Computed values

Formula	Symmetry	System	Theory	Remark	Result
tetragonal MnPt5Ge	P4/mmm	-	DFT-r2SCAN	-	germanium 4p occupation number per atom 2.8; DOS-weighted average of E − EF over occupied Ge 4p states -4.70 eV
tetragonal Y2Pd4CuSb3	P-4m2	-	DFT-r2SCAN	-	electric field gradient Vzz at Y 2.51 ×10²¹ V/m²; η of the EFG at Y 0.80; electric field gradient Vzz at Cu 1.34 ×10²¹ V/m²; η of the EFG at Cu 0.00; size of the Cu NMR quadrupolar coupling CQ 7.14 MHz; highest zero-field quadrupole resonance frequency of the Cu nuclei 3.57 MHz
orthorhombic CuSeO3·2H2O	P2_12_12_1	-	r2SCAN and HSE06	signs depend on the cell's orientation	piezoelectric coefficient d14 0.2 pC/N; piezoelectric coefficient d25 -1.0 pC/N; piezoelectric coefficient d36 -7.3 pC/N
rhombohedral CsMo6Se7(10-10) slab	R-3	-	DFT-r2SCAN	-	surface formation energy 0.29 J m-2
C10H8ClMnN3O2	P-1	-	r2SCAN+rVV10 shifted to the HSE06 gap	-	static refractive index n(0) 1.75; ε_inf 3.06; n(589 nm) 1.79; Δn (long-wavelength limit) 0.343; Δn(589 nm) 0.387; Abbe value 26
orthorhombic Ca2CdP2(130) slab	Cmc2_1	-	DFT-r2SCAN	-	E_vac − E_VBM 3.69 eV
monoclinic Sr3CuIrO6	C2/c	-	DFT-r2SCAN	-	elastic constant C44 53.8 GPa; elastic constant C55 72.4 GPa; elastic constant C66 50.0 GPa; elastic constant C15 8.3 GPa; elastic constant C25 -2.9 GPa; elastic constant C35 -8.7 GPa
ullmannite-type IrSbS	-	p-type conduction	HSE06 + SOC	-	thermoelectric power (TEP) at 300 K with doping of 1e+18 per cubic centimetre 541 uV/K; thermoelectric power (TEP) at 300 K with doping of 1e+19 per cubic centimetre 345 uV/K; thermoelectric power (TEP) at 300 K with doping of 1e+20 per cubic centimetre 164 uV/K; thermoelectric power (TEP) at 300 K with doping of 1e+21 per cubic centimetre 47 uV/K